Calculated properties

With r2SCAN, we obtain for Sc₂Hf₂O₇ in Fd3̄m, cubic an E_f of -3.60 eV per atom.
Calculations on Bi3Mg2Nb3O14 in R-3m with r2SCAN yield an electronic band gap at the r2SCAN level without SOC of 2.74 eV.
With r²SCAN+U, we obtain for MnGeO₄ in I4₁md, tetragonal an E above hull of 1 meV per atom and a density of 5.70 g/cc.
With r²SCAN+U, we obtain for Na₂LiNi₃O₆ in P1̄, triclinic a Ni 3d electron count per atom (filled states) of 8.1, a DOS-weighted average of E − E_VBM over occupied Ni 3d states of -3.60 eV, an O 2p electron count per atom (filled states) of 5.1 and a DOS-weighted average of E − E_VBM over occupied O 2p states of -3.22 eV.
Calculations on Ba2DyOsO6 in Fm-3m with r2SCAN (remark: 4f levels left out) yield a computed minimum direct band gap of 0.98 eV and a computed E_gap with SO coupling of 0.71 eV.
Calculations on the (100) surface of Zr3Ga2 in P4/mbm (ending in half a plane of Zr over Ga) with r2SCAN yield a work function of 3.74 eV.
Calculations on PbZn₃S₂Se₂ in Cmm2, orthorhombic with r2SCAN yield an E_f of -0.71 eV per atom.
Calculations on interstitial Zn in schafarzikite-type ZnSb₂O₄ with r²SCAN with HSE06 band edges (remark: further charges may be stable) yield a ZPL energy for hole capture by the 0 charge state of 1.88 eV, a d_FC (hole capture, initial charge state 0) of 0.64 eV, an emission peak energy for radiative hole capture in charge state 0 of 1.24 eV and a luminescence band width at 300 K for capture of a hole by the defect with charge 0 of 0.46 eV.
Calculations on Ti5O9 in P1 with r²SCAN+U yield a G-modulus of 85.4 GPa, a Young's modulus E of 223 GPa, a Poisson ratio of 0.31, a density of 4.25 g/cc, a bulk modulus (K) of 190 GPa and a universal anisotropic index of 0.42. Experiment gives Ti5O9 (triclinic, P-1) a density of 4.31 g/cm³ (X-ray density).
Calculations on Nb₃Fe₂CoC in Fd3̄m, cubic with r2SCAN yield a bulk modulus B of 200 GPa.
Calculations on LaNiCuSn₂ in P4/nmm, tetragonal with r2SCAN yield an EFG V_zz (La) of 5.30 ×10²¹ V/m², a (V_xx − V_yy)/V_zz at the La site of 0.00, a magnitude of e²qQ/h at the La site of 26.4 MHz, a position of the highest-frequency peak in the lanthanum NQR spectrum of 5.65 MHz, an EFG V_zz (Ni) of -1.68 ×10²¹ V/m² and a (V_xx − V_yy)/V_zz at the Ni site of 0.00.
With r²SCAN+rVV10, we obtain for Na₃NpPu₃S₈ in R3̄m, rhombohedral an E above hull of 39 meV per atom, a cohesion energy of 4.82 eV per atom, a density of 5.77 g/cc and an energy of formation including the spin-orbit interaction of -1.872 eV per atom.
Calculations on a molybdenum diselenide/gallium(II) sulfide van der Waals heterostructure with r²SCAN+rVV10 with HSE06 band edges (remark: this method failed a lab check: barrier for holes) yield a valence band lineup (GaS measured from MoSe₂) of -1.201 eV.
Calculations on Li₂SiWO₆ in R3, rhombohedral with r2SCAN yield a computed bandgap of 3.50 eV.
With r²SCAN+rVV10, we obtain for AuSb₅ in C2/m, monoclinic an ε″ (interband, 3 eV) of 6.0 and an ε″ (interband, 5 eV) of 2.5.
Calculations on Ni12CuGa3 in P4/mmm with r2SCAN yield a Fermi-level DOS projected onto Ni 3d orbitals (per eV per Ni atom) of 0.66, a Fermi-level DOS projected onto Cu 3d orbitals (per eV per Cu atom) of 0.36, a Fermi-level DOS projected onto Ga 4s orbitals (per eV per Ga atom) of 0.11 and a Fermi-level DOS projected onto Ga 4p orbitals (per eV per Ga atom) of 0.15.
With HSE06, we obtain for a complex of a P-on-Se substitution and an O-on-Se substitution in 2H-WSe₂ a pair binding energy for (O_Se–P_Se)⁰ formed from O_Se⁰ + P_Se⁰ (positive = bound) of 0.02 eV and a pair binding energy for (O_Se–P_Se)⁻ formed from O_Se⁰ + P_Se⁻ (positive = bound) of 0.05 eV.
Calculations on HfZr₅C₄ in C2/m, monoclinic with r2SCAN yield a G-modulus of 103 GPa and a Young's modulus E of 256 GPa.
Calculations on ScMgIr₄ in F4̄3m, cubic with r2SCAN yield a bulk modulus B of 224 GPa.
Calculations on SrMgIn₂O₅ in P2₁/m, monoclinic with r2SCAN yield an average volume per atom of 13.3 Å^3/atom.
Calculations on Sr3AlHO4 in I4/mcm (at 300 K) with r2SCAN yield a phonon frequency at which cumulative κ_lat reaches 50% of the total of 78 cm⁻¹ and a phonon frequency at which cumulative κ_lat reaches 90% of the total of 393 cm⁻¹.
With HSE06, we obtain for a vanadium-on-Ti substitution in TiSnO₃ in P2₁/m, monoclinic an ε(3-/2-) − E_v of 2.79 eV and an E_c − ε(3-/2-) of 0.30 eV.
With diffusion Monte Carlo on cohesion (with LDA's fixed nodes, against r²SCAN+rVV10), we obtain for CaI₂ in P4₂/mnm, tetragonal a diffusion Monte Carlo correction to the cohesive energy of -0.10 eV per atom.
With N12, we obtain for Ge₂Pb₇C₃ in Cm, monoclinic a computed bandgap of 0.00 eV.
Calculations on Zr₁₁Ir₄Zn₉ in Cmmm, orthorhombic with r2SCAN yield a total m_s (with SOC) of 2.17 μB per formula unit.
Calculations on a cubic scandium trialuminide (111)/cubic potassium hexafluorosilicate (111) stack with r²SCAN+rVV10 yield a minimum distance across the interface d_min of 3.19 Å and a dipole-induced potential shift at the interface of 0.99 eV.
With r2SCAN, we obtain for Sc₂HfZn₂ in Cmcm, orthorhombic an EFG V_zz (Hf) of 9.49 ×10²¹ V/m², a (V_xx − V_yy)/V_zz at the Hf site of 0.10, a magnitude of e²qQ/h at the Hf site of 774 MHz and a position of the highest-frequency peak in the hafnium NQR spectrum of 166 MHz.
Calculations on Pd₄In₃ in I4/mmm, tetragonal with MACE-MPA-0 (machine-learned potential) yield a lowest zone-center optical phonon frequency (negative if imaginary) of 52.31 cm⁻¹.
Calculations on the neutral La vacancy (site 2 of 2) in La₃Rh₉B₂Ge in P3̄m1, trigonal (30-atom cell) with HSE12s yield a D(E) averaged from about 0.4 eV below to about 0.4 eV above E_F of 0.496 states/eV per atom.
With r²SCAN+rVV10 shifted to the HSE06 gap, we obtain for CsNbSe₃ in Cmc2₁, orthorhombic a long-wavelength limit of the optical refractive index n_∞ of 3.00, an electronic dielectric constant of 8.98, a n at 589 nm of 3.44, a long-wavelength Δn of 0.959, a birefringence value (Δn) at λ = 589 nm of 1.130 and a lowest photon energy with direct absorption coefficient α_dir ≥ 1 μm⁻¹ of 1.36 eV.
With r2SCAN, we obtain for La5ScIn6 in Immm a density of 6.73 g/cc, an energy above the convex hull of competing phases of 36 meV per atom, a cohesion energy of 3.78 eV per atom and a DOS at E_F of 0.49 per eV per atom.
Calculations on a complex of a Si-on-Y substitution and an Al-on-Y substitution in cubic Y₂O₃ with r2SCAN (remark: some electrons of Al_Y–Si_Y(-2) may be the host's own) yield an ε(2-/-) − E_v of 4.60 eV.